{"compound": "Sr2OTe", "space_group": "P4/nmm", "method": "r²SCAN+rVV10", "vibrational contribution to the free energy at 50 K [meV/atom]": 30, "vibrational contribution to the free energy at 100 K [meV/atom]": 25, "vibrational contribution to the free energy at 200 K [meV/atom]": 3, "vibrational contribution to the free energy at 298 K [meV/atom]": -30, "vibrational contribution to the free energy at 600 K [meV/atom]": -173, "vibrational contribution to the free energy at 1000 K [meV/atom]": -422}
{"compound": "Cu2MgSe2", "space_group": "P21", "method": "r²SCAN", "density of states effective mass for electrons [m0]": 0.22, "effective density of states at the conduction band edge at 300 K [cm^-3]": 2.5e+18, "energy offset of the second conduction band from the first [eV]": 0.82, "hole effective mass [m0]": 0.74, "m*_DOS,h [m0]": 3.2, "effective valence band density of states (300 K) [cm^-3]": 1.4e+20}